formula & symmetry & functional & remark & result \\
\hline
BaPdPtAl₂ & #129 & r2SCAN & - & unit cell volume (10 atoms) 211.0 Å³ \\
indium phosphate (InPO₄) & #141 & PBEsol & - & unit cell volume (Z = 4) 265.7 Å³ \\
WPd12 & Im-3 & PBEsol & - & cell volume V (26 atoms) 393.5 Å³ \\
L12 AuAg₃ & - & HISS & - & cell volume 70.47 Å³; number of atoms in the cell 4 \\
MnCo3 & Pm-3m & MACE-MPA-0 (machine-learned potential) & - & unit cell volume 44.94 Å³; number of atoms in the cell 4 \\
Cr3Si-type Ta₃Si & - & PBEsol & - & unit cell volume (8 atoms) 130.4 Å³ \\
TlSc₂S₃ & #164 & r2SCAN+rVV10 & - & unit cell volume (6 atoms) 129.4 Å³; volume per atom 21.56 Å³ \\
V₃Rh₃Pd₂ & #71 & r2SCAN & - & conventional cell volume 221.1 Å³; number of atoms in the cell 16 \\
CoS2O6 & R-3 & r2SCAN+U & - & conventional cell volume (hexagonal axes, Z = 3) 346.1 Å³ \\
TlCaO₂Br & #11 & r2SCAN & - & unit cell volume (10 atoms) 224.3 Å³ \\
TaTiNbAu & P4mm & HSE06 & - & cell volume 69.44 Å³; number of formula units Z 1 \\
CdYCu₄ & #216 & LDA & - & conventional cell volume (24 atoms) 343.2 Å³ \\
SnGe2S3 & P-3m1 & SevenNet-l3i5 (machine-learned potential) & - & unit cell volume 130.8 Å³; number of formula units Z 1 \\
YCu₅Si₃ & #63 & r2SCAN & - & cell volume 524.2 Å³; number of formula units Z 4 \\
UGeSe₄ & #10 & r2SCAN+rVV10 & - & unit cell volume (Z = 1) 166.1 Å³ \\
Bi₃SbTe₃ & #11 & HSE06 & - & unit cell volume 521.3 Å³; number of formula units Z 2; volume per atom 37.24 Å³ \\
Ba₁₀CuB₅N₁₂ & #12 & r2SCAN & - & unit cell volume 2229 Å³; number of atoms in the cell 112; volume per atom 19.90 Å³ \\
LiAgIn2Sn2Se8 & Imm2 & PBEsol & - & unit-cell volume (28 atoms) 708.3 Å³; volume per atom 25.30 Å³ \\
WRh₂Zn & #139 & r2SCAN & - & cell volume V 112.2 Å³; number of formula units Z 2 \\
W₆PtAl & #200 & PBEsol & - & volume of the conventional unit cell 123.1 Å³; number of atoms in the cell 8 \\
ZrFeBC & #129 & MACE-MPA-0 (machine-learned potential) & not the ground state & unit cell volume 87.27 Å³; number of formula units Z 2 \\
HfZrMo₂ & #123 & PET-OMAD-S (machine-learned potential) & - & volume of the conventional unit cell 71.27 Å³; number of formula units Z 1 \\
aluminum (Al) & #225 & HSE06 & - & unit cell volume 65.06 Å³; number of atoms in the cell 4 \\
CoNiGe₄ & #166 & PET-OMat-S (machine-learned potential) & - & cell volume (hexagonal axes, 18 atoms) 274.8 Å³ \\
Li₄Ba₃Sb₄ & #71 & PBE & - & unit-cell volume 638.7 Å³; number of atoms in the cell 22 \\
ZrTiN & #31 & PET-OMAD-S (machine-learned potential) & - & unit-cell volume 83.14 Å³; number of atoms in the cell 6; volume per atom 13.86 Å³ \\
Sc₂LuAlO₆ & #146 & r2SCAN & - & unit-cell volume (hexagonal axes, Z = 3) 335.4 Å³; volume per atom 11.18 Å³ \\
Sc₃Zr₂Cu₃ & #71 & r2SCAN & - & conventional cell volume 299.0 Å³; number of formula units Z 2 \\
NaRe₃O₉ & #123 & r2SCAN & - & unit cell volume (Z = 1) 161.7 Å³; volume per atom 12.44 Å³ \\
FeCoPd & P3m1 & MACE-MPA-0 (machine-learned potential) & - & unit cell volume 39.25 Å³; number of formula units Z 1 \\
Tl2SbBi & R3m & PBEsol & - & volume of the unit cell (hexagonal axes, 12 atoms) 461.9 Å³; volume per atom 38.49 Å³ \\
ZnV3O8 & Ima2 & r2SCAN+U & - & unit cell volume 1185 Å³; number of atoms in the cell 96; volume per atom 12.34 Å³ \\